{"compound": "Na3Li2Bi4", "space_group": "I4/mmm, no. 139", "method": "r²SCAN+rVV10", "share of sunlight that a flat surface absorbs [%]": 28, "plasmonic quality −ε1/ε2 at 555 nm": 5.78, "reflectance at 555 nm [%]": 72, "contrast of the reflectance between polarisations at 555 nm [points]": 72}
{"compound": "BiSb", "space_group": "R-3m", "method": "r²SCAN+rVV10", "share of sunlight that a flat surface absorbs [%]": 28, "plasmonic quality −ε1/ε2 at 532 nm": 0.96, "reflectance at 532 nm [%]": 79, "transmittance of daylight through a film 10 nm thick [%]": 9}